First-principles data

Calculations on Pbcn MgNb2O6(100) on Pnma LaFeO3(110) with r2SCAN+rVV10 with HSE06 band edges yield a valence offset (film less substrate) of -0.80 eV and a conduction offset (film less substrate) of 0.73 eV. Calculations on cubic AlP (110) grown on cubic ZnSe (110) with DFT-HSE06 yield a valence offset (film less substrate) of -0.11 eV. Calculations on Fm-3m GeTe(110) on Pmc21 ScAlN2(010) [wurtzite (10-10)] with r2SCAN+rVV10 with HSE06 band edges yield a valence offset (film less substrate) of 2.25 eV and a conduction offset (film less substrate) of -1.68 eV. With r2SCAN+rVV10 with HSE06 band edges, we obtain for cubic NaF (100) grown on hexagonal MoTe2 (0001) a valence offset (film less substrate) of -3.11 eV and a conduction offset (film less substrate) of 4.52 eV.